Calculated properties

Task: estimate the DFT-r2SCAN result for SrWON2 in P1.
Answer: average energy of the polar longitudinal-optic modes 68 meV

Task: estimate the r²SCAN+U result for CaTiF5 (calcium titanium fluoride) in C2/c.
Answer: phonon free energy Fph(50 K) 50 meV per atom, phonon free energy Fph(100 K) 48 meV per atom, phonon free energy Fph(200 K) 35 meV per atom, phonon free energy Fph(298 K) 13 meV per atom, phonon free energy Fph(600 K) -93 meV per atom and phonon free energy Fph(1000 K) -290 meV per atom

Q: What does DFT-r2SCAN give for Ti6Pt5Ga in C2/m?
A: The elastic stiffness C44 is 85.6 GPa, the elastic stiffness C55 is 74.4 GPa, the elastic stiffness C66 is 65.2 GPa, the elastic stiffness C15 is 8.9 GPa, the elastic stiffness C25 is 32.0 GPa and the elastic stiffness C35 is -15.0 GPa.

Task: estimate the DFT-HSE06 result for MnZn2Al6 intermetallic in P-62c (remark: doubtful: it includes the strain energy of another functional's geometry).
Answer: ΔEf 0.05 eV per atom

Task: estimate the DFT-r2SCAN result for the (331) surface of Sc6Ni8Ru8Si7 (scandium nickel ruthenium silicide) in Fm-3m (ISPIN = 1).
Answer: surface energy γ 2.22 J/m^2

Task: estimate the DFT-r2SCAN result for Ca2ThHf6O16 (calcium thorium hafnium oxide) in R-3.
Answer: computed VBM–CBM gap 4.99 eV

Task: estimate the r²SCAN + spin-orbit coupling result for NbFeGe (niobium iron germanide) in P-62m.
Answer: local orbital moment on Nb for spin quantisation along the c axis 0.002 μB and local orbital moment on Fe for spin quantisation along the c axis 0.070 μB

Task: estimate the DFT-r2SCAN result for ZnZrN (zinc zirconium nitride) in P3m1.
Answer: net magnetization 0.00 μB per atom

Task: estimate the DFT-r2SCAN result for MgHgZnTe3 (magnesium mercury zinc telluride) in Imm2.
Answer: atomic volume 32.5 A^3/atom

Q: What does DFT-HSE06 give for a Mg substitutional on Ga in CdGa4As4S in R3m (Wyckoff site 3a, x = 0, y = 0, z = 0.6)?
A: The ε(0/1-) − Ev is 0.04 eV and the Ec − ε(0/1-) is 1.20 eV.

Q: What does DFT-r2SCAN give for La2NiC4 (lanthanum nickel carbide) in Ibam?
A: The L* value is 71, the CIE a* is -4, the CIELAB b* (+ yellow, − blue) is 6 and the CIELAB chroma is 7.

Q: What does r²SCAN shifted to the HSE06 gap give for MnV4Se8 (manganese vanadium selenide) in F-43m?
A: The long-wavelength index of refraction is 3.63, the high-frequency dielectric constant is 13.1, the refractive index n (λ = 589 nm) is 3.48, the threshold energy for direct absorption of 1 per micrometer is 1.12 eV, the computed onset energy in excess of the band gap Eg is 0.08 eV and the threshold energy for direct absorption of 10 per micrometer is 1.37 eV.